formula & symmetry & system & functional & result \\
\hline
NbGe$_{2}$ & I4/mmm & - & PBEsol+DMFT & largest lasting moment of a d shell in the paramagnet 0.046 μB; largest instantaneous moment of a d shell 1.732 μB; mass enhancement of the quasiparticles 1.073 \\
Co$_{2}$Ni$_{2}$In$_{2}$BiSb & Pm & - & PBEsol+DMFT & largest lasting moment of a d shell in the paramagnet 0.236 μB; largest instantaneous moment of a d shell 1.410 μB; mass enhancement of the quasiparticles 1.409 \\
SrRh$_{2}$SiGe & Cmme & - & PBEsol+DMFT & largest lasting moment of a d shell in the paramagnet 0.051 μB; largest instantaneous moment of a d shell 1.135 μB \\
CoSi & Pnma & +2.4% (001) biaxial strain & PBEsol+DMFT & largest lasting moment of a d shell in the paramagnet 0.223 μB; largest instantaneous moment of a d shell 1.349 μB; mass enhancement of the quasiparticles 1.487 \\
Mg$_{3}$Ti$_{4}$Al & P4/mmm & at the lattice parameters of Mg$_{3}$Sc$_{4}$Al & PBEsol+DMFT & largest lasting moment of a d shell in the paramagnet 1.102 μB; largest instantaneous moment of a d shell 2.082 μB; mass enhancement of the quasiparticles 1.773 \\
LiVSe3 & Cm & - & PBEsol+DMFT & largest lasting moment of a d shell in the paramagnet 0.048 μB; largest instantaneous moment of a d shell 1.748 μB \\
MnAgCuAl & F$\bar{4}$3m & (001) plane strained biaxially by +2%, remaining dimensions unchanged & PBEsol+DMFT & largest lasting moment of a d shell in the paramagnet 3.558 μB; largest instantaneous moment of a d shell 3.682 μB \\
NiPt$_{3}$Te$_{4}$ & Fmmm & - & PBEsol+DMFT & largest lasting moment of a d shell in the paramagnet 0.240 μB; largest instantaneous moment of a d shell 0.940 μB; mass enhancement of the quasiparticles 1.287 \\
CrIrAl$_{2}$ & Fm$\bar{3}$m & - & PBEsol+DMFT & largest lasting moment of a d shell in the paramagnet 2.911 μB; largest instantaneous moment of a d shell 3.237 μB \\
Co$_{2}$PtCu$_{2}$ & Immm & (110) facet, slab thickness = 6.3 Å & PBEsol+DMFT & largest lasting moment of a d shell in the paramagnet 1.453 μB; largest instantaneous moment of a d shell 1.812 μB; mass enhancement of the quasiparticles 3.642 \\
CoVS$_{3}$ & P2$_{1}$/m & - & PBEsol+DMFT & largest lasting moment of a d shell in the paramagnet 0.464 μB; largest instantaneous moment of a d shell 1.877 μB; mass enhancement of the quasiparticles 1.440 \\
TiAlSi & P$\bar{6}$2m & - & PBEsol+DMFT & largest lasting moment of a d shell in the paramagnet 0.233 μB; largest instantaneous moment of a d shell 1.668 μB; mass enhancement of the quasiparticles 1.190 \\
Ti$_{2}$CrN$_{3}$ & P$\bar{3}$m1 & - & PBEsol+DMFT & largest lasting moment of a d shell in the paramagnet 2.051 μB; largest instantaneous moment of a d shell 2.536 μB \\
Zn$_{3}$Cu$_{2}$O$_{5}$ & Immm & - & PBEsol+DMFT & largest lasting moment of a d shell in the paramagnet 0.749 μB; largest instantaneous moment of a d shell 0.909 μB \\
PdNi$_{7}$ & P4/mmm & - & PBEsol+DMFT & largest lasting moment of a d shell in the paramagnet 0.400 μB; largest instantaneous moment of a d shell 1.050 μB \\
Pb$_{2}$TiNbO$_{6}$ & P4/mmm & - & PBEsol+DMFT & largest lasting moment of a d shell in the paramagnet 0.170 μB; largest instantaneous moment of a d shell 1.462 μB; mass enhancement of the quasiparticles 1.220 \\